{"compound": "orthorhombic La₂Cu₂Ga", "space_group": "Cmmm", "method": "DFT-r2SCAN", "R at λ = 450 nm [%]": 55, "R at λ = 550 nm [%]": 59, "R at λ = 633 nm [%]": 57, "R at λ = 650 nm [%]": 57}
{"compound": "cubic ScCoBi", "space_group": "F4̄3m", "method": "DFT-r2SCAN", "R at λ = 450 nm [%]": 44, "R at λ = 550 nm [%]": 42, "R at λ = 633 nm [%]": 42, "R at λ = 650 nm [%]": 43}
{"compound": "cubic CaLaAg₂", "space_group": "Fm3̄m", "method": "DFT-r2SCAN", "R at λ = 450 nm [%]": 45, "R at λ = 550 nm [%]": 42, "R at λ = 633 nm [%]": 37, "R at λ = 650 nm [%]": 40}
{"compound": "hexagonal La₇Rh₃", "space_group": "P6₃mc", "method": "DFT-r2SCAN", "R at λ = 450 nm [%]": 52, "R at λ = 550 nm [%]": 58, "R at λ = 633 nm [%]": 61, "R at λ = 650 nm [%]": 61}
{"compound": "CeIrSi", "space_group": "P213", "method": "DFT-r2SCAN", "R at λ = 450 nm [%]": 46, "R at λ = 550 nm [%]": 51, "R at λ = 633 nm [%]": 53, "R at λ = 650 nm [%]": 53}
{"compound": "tetragonal Sc₅Sb₄S", "space_group": "I4/mmm", "method": "DFT-r2SCAN", "R at λ = 450 nm [%]": 42, "R at λ = 550 nm [%]": 42, "R at λ = 633 nm [%]": 42, "R at λ = 650 nm [%]": 41}
{"compound": "orthorhombic TiVCr", "space_group": "Imma", "method": "DFT-r2SCAN", "R at λ = 450 nm [%]": 60, "R at λ = 550 nm [%]": 62, "R at λ = 633 nm [%]": 66, "R at λ = 650 nm [%]": 65}
{"compound": "Y4Te3S", "space_group": "Cmmm", "method": "r2SCAN+rVV10", "R at λ = 450 nm [%]": 23, "R at λ = 550 nm [%]": 33, "R at λ = 633 nm [%]": 45, "R at λ = 650 nm [%]": 46}